Q: What does PET-OMat-S+D3(BJ) (machine-learned potential) give for As4S2TeSeCl4 in Cm, monoclinic (remark: doubtful: it relaxed to a cell whose proportions differ from the given one's by over 8%)?
A: The unit cell volume (Z = 2) is 576.7 Å³.

Task: estimate the r2SCAN+rVV10 result for Cs2BaCeSe4 in P2/m, monoclinic.
Answer: unit cell volume (Z = 1) 293.9 Å³